formula & symmetry & method & result \\
\hline
TlMg$_{3}$N & Pm$\bar{3}$m & PBEsol & unit cell volume 82.72 Å³; number of atoms in the cell 5 \\
KTa50Te10 & I4/m & r²SCAN & unit cell volume 2618 Å³; number of atoms in the cell 122; volume per atom 21.46 Å³ \\